r2SCAN run on Mn2Fe2Ir2AlB2 (space group Cmmm) finished: volume of the unit cell = 201.8 Å³, number of atoms in the cell = 18
PBE+D3(BJ) run on MoSeTe (space group #6) finished: volume of the unit cell (12 atoms) = 267.3 Å³
PET-MAD-S 1.6 (machine-learned potential) run on cubic antiperovskite PbSr₃O finished: cell volume = 138.0 Å³, number of formula units Z = 1, volume per atom = 27.60 Å³
HSE06 run on AuAgPd₂ (space group #10) finished: conventional cell volume (Z = 1) = 64.72 Å³
r2SCAN run on NiCaGeSi (space group #63) finished: unit-cell volume = 276.3 Å³, number of atoms in the cell = 16
PET-OMAD-S (machine-learned potential) run on Bi₂CaO₆ (space group #162) finished: conventional cell volume = 132.4 Å³, number of atoms in the cell = 9, volume per atom = 14.71 Å³
PET-MAD-S 1.6 (machine-learned potential) run on GaSc₄N₅ (space group #166) finished: volume of the unit cell (hexagonal axes) = 326.0 Å³, number of atoms in the cell = 30
r2SCAN+D4 run on C₄O₂Se₄ (space group #14) finished: cell volume (20 atoms) = 383.2 Å³